First-principles data

PtPd$_2$NiSi$_2$ (P-4m2) by PBEsol → unit cell volume 87.11 Å³, number of formula units Z 1
HSBr (P2$_1$) by rev-vdW-DF2 → cell volume V 124.7 Å³, number of formula units Z 2